DFT results

We ran r2SCAN on W₃Ti [No. 123] and found that its median phonon energy weighted by contribution to the resistivity at 77 K is 17 meV.
We ran r2SCAN on the Si_Ga–Zn_Ga center in 3C-GaP and found that its E_bind (Si_Ga• + Zn_Ga′ -> (Si_Ga–Zn_Ga)×, positive if bound) is 0.36 eV.
We ran r2SCAN and r2SCAN+rVV10 on Sr₃As₄ [No. 43] (remark: signs depend on the cell's orientation) and found that its Pockels tensor component r33 is -3.25 pm/V, its Pockels tensor component r42 is -3.11 pm/V, its Pockels tensor component r51 is -3.00 pm/V, its Pockels tensor component r23 is -1.84 pm/V and its Pockels tensor component r13 is -1.64 pm/V.
When ReVFeSr₃O₉ [No. 99] is calculated with r2SCAN, the minimum plasma frequency over all directions is 0.10 eV, the maximum directional plasma frequency ω_p,max is 2.54 eV, the unscreened plasma frequency along a is 2.54 eV, the plasma frequency ω_p along b is 2.54 eV, the Drude plasma frequency for E ∥ c is 0.10 eV and the √⟨v_F²⟩ is 3.61 10⁵ m/s.
When CoGd₇I₁₂ [No. 1] is calculated with r2SCAN+rVV10, the band gap pressure coefficient is 0.5 meV/GPa, the calculated dE_g/d ln V is -0.01 eV, the calculated direct band gap deformation potential ∂E_g,dir/∂ln V is 1.45 eV, the volume dependence of the magnetic moment, ∂ln m/∂ln V is 0.03 and the modulus of hydrostatic compression is 23.8 GPa.
When GaIn₂Ag₃ [No. 63] is calculated with r2SCAN, the plasma frequency is 7.19 eV, the root-mean-square Fermi velocity is 10.8 ×10⁵ m/s, the figure of merit ρ_0λ is 10.7 ×10⁻¹⁶ Ω m², the lowest free-carrier plasma energy is 7.02 eV, the maximum plasma frequency is 7.45 eV and the ρλ along the most favorable axis is 9.51 ×10⁻¹⁶ Ω m².
When Na₂O [No. 227] (biaxially strained by +2% in the (111) plane) is calculated with HSE06, the calculated energy gap is 2.27 eV.
When LuO₃ [No. 63] is calculated with r2SCAN, the frequency of the lowest Γ-point optical mode (negative values denote imaginary frequencies) is -285.7 cm⁻¹.
We ran r2SCAN on rock-salt TiC [No. 225] (+1.5% strain along the [001] axis, no transverse cell relaxation) and found that its ρ(300 K) is 12.8 μΩ·cm. In the lab, unstrained TiC (face-centred cubic, Fm-3m) shows a resistivity of 68 μΩ cm (298 K).
We ran r2SCAN on URbN₂F [No. 123] and found that its magnetic moment per atom is 0.00 μB/atom.
When WTe₂ [No. 160] is calculated with HSE06 + spin-orbit coupling, the Seebeck coefficient S (undoped, DOS scattering, 600 K) is 113 μV K⁻¹ and the Seebeck coefficient S (undoped, DOS scattering, 900 K) is 136 μV K⁻¹.
When the V_Fe× defect in Fe₂Y₃B₂N₃ [No. 139] (vs. pure elements, 50 atoms/cell) is calculated with PET-OMat-S (machine-learned potential), the formation energy E_f is 1.92 eV.
When Al₄RhLaSi₂ [No. 123] is calculated with r2SCAN, the ε_2 at 3 eV excluding the intraband (Drude) term is 16 and the ε_2 at 5 eV excluding the intraband (Drude) term is 10.
When WTiCrO₆ [No. 102] is calculated with r2SCAN+U shifted to the HSE06 gap, the calculated onset–gap separation (E_onset − E_gap) is 0.50 eV, the optical absorption edge at 10 μm⁻¹ (direct transitions only) is 2.08 eV, the direct-transition absorption coefficient α(589 nm) is 13 per μm and the photovoltaic efficiency limit of a 0.5 μm film from direct optical transitions is 20.9 %.
When Pd₃CaGe [No. 99] is calculated with r2SCAN, the ρ × λ (worst axis) is 23.4 ×10⁻¹⁶ Ω m².
When K₄GeSiSe₆ [No. 1] is calculated with r2SCAN+rVV10, the hole effective mass at 6° from [111̄] is 1.9 m_e, the hole effective mass at 14° from [11̄1] is 4.4 m_e and the hole effective mass at 10° from [11̄1̄] is 11 m_e.